{"formula": "GeSe2Sr", "sg": "No. 26", "xc": "PBEsol", "cell volume (Z = 2) [Å³]": 201.7}
{"formula": "Ge2Si2TaW", "sg": "No. 38", "xc": "PET-OMat-S (machine-learned potential)", "volume of the conventional unit cell (12 atoms) [Å³]": 180.6, "volume per atom [Å³]": 15.05}
{"formula": "C14H18N6", "sg": "No. 2", "xc": "r²SCAN+rVV10", "cell volume [Å³]": 304.4, "number of formula units Z": 1}
{"formula": "AlAuSe2", "sg": "No. 122", "xc": "PBEsol", "volume of the conventional unit cell (16 atoms) [Å³]": 381.6}
{"formula": "Bi2Se2Te", "sg": "No. 71", "xc": "r2SCAN", "unit cell volume (10 atoms) [Å³]": 346.8}
{"formula": "In2O16Rb2Te6", "sg": "No. 2", "xc": "PBE+D3", "unit cell volume (Z = 1) [Å³]": 455.0}
{"formula": "Ge5SSe2Te2", "sg": "No. 8", "xc": "HSE06", "cell volume [Å³]": 493.3, "number of formula units Z": 2}
{"formula": "ε-dititanium nitride", "sg": "No. 136", "xc": "PBEsol", "volume of the conventional unit cell (6 atoms) [Å³]": 72.75}